Formula & Symmetry & Functional & Result \\
\hline
MnHfN2 & Pna21 & DFT-r2SCAN & energy lowering from the trial's own spin structure to the most stable one found, whether collinear or non-collinear 3.4 meV per magnetic atom; energy gain of noncollinear order at fixed geometry 2.8 meV per magnetic atom; spin-spin angle θ$_{ij}$ of the nearest noncollinear pair 135 degrees; noncollinear (NCL) energy gain ΔE vs. the lowest collinear (CL) state 3.4 meV per magnetic atom; noncoplanar energy gain ΔE vs. the lowest collinear or coplanar spin arrangement 0.0 meV per magnetic atom; energy of the FM state above the lowest magnetic order (collinear or noncollinear) 184 meV per magnetic atom \\
YCrO3 & Pnma & DFT-r2SCAN & energy lowering from the trial's own spin structure to the most stable one found, whether collinear or non-collinear 0.0 meV per magnetic atom; energy gain of noncollinear order at fixed geometry 0.0 meV per magnetic atom; noncollinear (NCL) energy gain ΔE vs. the lowest collinear (CL) state 0.0 meV per magnetic atom; noncoplanar energy gain ΔE vs. the lowest collinear or coplanar spin arrangement 0.0 meV per magnetic atom; energy of the FM state above the lowest magnetic order (collinear or noncollinear) 34 meV per magnetic atom; magnetisation with non-collinear order allowed 0.00 T \\
Fe$_{2}$WO$_{6}$ & Cmc2$_{1}$, #36 & r2SCAN+U & energy lowering from the trial's own spin structure to the most stable one found, whether collinear or non-collinear 12.3 meV per magnetic atom; energy gain of noncollinear order at fixed geometry 10.0 meV per magnetic atom; spin-spin angle θ$_{ij}$ of the nearest noncollinear pair 104 degrees; noncollinear (NCL) energy gain ΔE vs. the lowest collinear (CL) state 12.3 meV per magnetic atom; noncoplanar energy gain ΔE vs. the lowest collinear or coplanar spin arrangement 0.0 meV per magnetic atom; energy of the FM state above the lowest magnetic order (collinear or noncollinear) 195 meV per magnetic atom \\
BiMn$_{3}$O$_{6}$ & P-1, #2 & DFT-r2SCAN & energy lowering from the trial's own spin structure to the most stable one found, whether collinear or non-collinear 1.9 meV per magnetic atom; energy gain of noncollinear order at fixed geometry 0.0 meV per magnetic atom; noncollinear (NCL) energy gain ΔE vs. the lowest collinear (CL) state 1.9 meV per magnetic atom; energy of the FM state above the lowest magnetic order (collinear or noncollinear) 62 meV per magnetic atom \\